[HISS+SOC] trigonal La2PbI2 [P-3m1], two-dimensional crystal, 3 layers: calculated E_gap = 0.23 eV